Calculated properties

compound & space group & theory & states at the Fermi level [per eV per atom] \\
\hline
La6N5 & C2/m & DFT-r2SCAN & 0.31 \\